Q: What does r²SCAN give for In3 Pt1 Y4 (space group P4/mmm)?
A: The energy above hull is 54 meV/atom, the cohesive energy is 4.45 eV/atom, the states at Fermi level is 0.52 per eV per atom, the unenhanced Sommerfeld coefficient is 9.84 mJ/(mol K²), the density is 7.37 g/cm³ and the formation energy with spin-orbit coupling is -0.777 eV/atom.

Task: estimate the r2SCAN+rVV10 result for Ag1 N1 Sr6 (space group C2/m).
Answer: energy above hull 65 meV/atom, cohesive energy 2.73 eV/atom, states at Fermi level 0.60 per eV per atom, unenhanced Sommerfeld coefficient 11.36 mJ/(mol K²) and density 3.42 g/cm³

Task: estimate the PBEsol result for Ge1 S2 Se2 Si1 (space group C2).
Answer: lowest optical phonon at the zone centre (negative if imaginary) 57.06 cm⁻¹, mean electronic relative permittivity 6.686, mean linear thermal expansion coefficient at 300 K 11.95 10⁻⁶/K, mean Grüneisen parameter at 300 K 0.484, heat capacity at constant pressure at 300 K 133.26 J/(mol K) and entropy at 298.15 K 189.12 J/(mol K)

Task: estimate the r²SCAN result for Mg1 O1 Sc2 Ti1 (space group P4/mmm).
Answer: energy above hull 88 meV/atom, cohesive energy 4.68 eV/atom, states at Fermi level 0.37 per eV per atom, unenhanced Sommerfeld coefficient 4.40 mJ/(mol K²) and density 3.50 g/cm³